Computed values

| formula | space group | expt. | functional | formation enthalpy [eV per atom] |
|---|---|---|---|---|
| SnMoSe4 | I-4 | - | PET-OMAD-S (machine-learned potential) | -0.15 |
| Mg2In2Se5 | P-3m1 | - | r²SCAN+rVV10 | -1.03 |
| ReOsB4 | Pmma | - | DFT (r2SCAN) | -0.38 |
| orthorhombic CaTa2O6 | - | - | DFT (r2SCAN) | -3.29 |
| α-ZnCl2 | - | formation enthalpy -415.3 kJ/mol (α, 298 K) | rev-vdW-DF2 | -1.28 |
| β-SrBr2 | - | SrBr2 (P4/n): formation enthalpy -171.7 kcal/mol (298 K) | r²SCAN+rVV10 | -2.40 |
| HoAlSiO | P4/nmm | - | DFT (r2SCAN) | -1.77 |
| FrTaCl6 | F-43m | - | HSEsol | -1.71 |